Simulation summary

Ca5Ag2Ga (I4/mcm, #140) by r2SCAN meta-GGA → mean imaginary dielectric constant ε₂ due to interband transitions at wavelengths of 800 to 2500 nm 37
LuNbO3 (P-1) by r2SCAN meta-GGA → density 8.51 g/cm3, cohesive energy 7.04 eV atom⁻¹
Sn2PbSi5 (P-42m, #111), uniaxially strained by -2.25% along [001] by r2SCAN meta-GGA (remark: doubtful: the gap is so narrow that the bands may be crossed or inverted) → theoretical electronic band gap 0.02 eV
Y2S2BrCl (Pmm2) by r2SCAN+rVV10 → average Bader charge of Y 2.08 e, average Bader charge of S -1.35 e, average Bader charge of Br -0.71 e, average Bader charge of Cl -0.75 e
C14H10FNO2 (P21) by r2SCAN with spin–orbit coupling → spin-orbit-induced spin splitting in the valence band 0.00 meV, conduction-band spin splitting 0.00 meV
CsCu3O2 (P-3m1, #164) by r2SCAN meta-GGA → E_form -0.82 eV atom⁻¹
NaCl-type neodymium antimonide, electrons in the conduction band by HSE06 hybrid DFT → thermopower S with 1e+18 carriers/cm³ at 600 K -7 μV K⁻¹, thermopower S with 1e+19 carriers/cm³ at 600 K -7 μV K⁻¹, thermopower S with 1e+20 carriers/cm³ at 600 K -8 μV K⁻¹, thermopower S with 1e+21 carriers/cm³ at 600 K -18 μV K⁻¹
(11-23) ordered Cd0.8Zn0.2O surface (R3m, #160) by r2SCAN meta-GGA → surface energy per unit area 1.02 J m-2
Bi3O4Cl (C2/c), holes by r2SCAN with spin–orbit coupling → thermopower S with 1e+18 carriers/cm³ at 300 K 686 μV K⁻¹, thermopower S with 1e+19 carriers/cm³ at 300 K 488 μV K⁻¹, thermopower S with 1e+20 carriers/cm³ at 300 K 291 μV K⁻¹, thermopower S with 1e+21 carriers/cm³ at 300 K 111 μV K⁻¹
Mg on InAs(001) by r2SCAN meta-GGA → energy per unit interface area -0.52 J m-2
CaMgPd2Ge2 (P-3m1, #164) by r2SCAN meta-GGA → G 35.9 GPa, E-modulus 93.6 GPa, lateral contraction ratio ν 0.30, density 6.18 g/cm3, incompressibility K 75.8 GPa, universal anisotropic index 1.5
VMo2B4 (Immm, #71) by r2SCAN meta-GGA → ⟨V_Bader⟩(V) 8.2 Å³, ⟨V_Bader⟩(Mo) 12.5 Å³, ⟨V_Bader⟩(B) 7.9 Å³